| Formula | Space group | Functional | Remark | Result |
|---|---|---|---|---|
| BaP₄Te₂ | Pnma, No. 62 | HSE06 with spin–orbit coupling | - | S_undoped(900 K) with DOS scattering -733 uV/K |
| amorphous Ti43Zr30Si27 | - | DFT-r2SCAN | a learned potential made the glass; this method failed its lab check | thermal conductivity κ at 100 K 1.68 W m⁻¹ K⁻¹; thermal conductivity κ at 150 K 2.38 W m⁻¹ K⁻¹; thermal conductivity κ at 200 K 3.03 W m⁻¹ K⁻¹; thermal conductivity κ at 250 K 3.66 W m⁻¹ K⁻¹; thermal conductivity κ at 400 K 5.54 W m⁻¹ K⁻¹; thermal conductivity κ at 500 K 6.81 W m⁻¹ K⁻¹ |
| Ba3ZrNb4O15 | P4bm | DFT-r2SCAN | - | electron DOS effective mass 3.1 mₑ; conduction band effective density of states N_c at 300 K 1.4e+20 per cm³; gap to the next-higher conduction band 0.00 eV; hole mass 0.69 mₑ; valence band DOS mass 4.3 mₑ; valence-band effective DOS at 300 K 2.2e+20 per cm³ |
| O₆PtSr₂V | Fm3̄m, No. 225 | DFT-r2SCAN | doubtful | density of states within about 0.2 eV of the Fermi energy 0.450 states/eV per atom |